{"formula": "Sr4MnTe5", "sg": "R-3m", "xc": "DFT (r2SCAN)", "conventional cell volume (hexagonal axes) [Å³]": 2099, "number of formula units Z": 6}
{"formula": "Ga3In3CuGe2", "sg": "P-62m, no. 189", "xc": "DFT (r2SCAN)", "conventional cell volume [Å³]": 179.1, "number of formula units Z": 1, "volume per atom [Å³]": 19.90}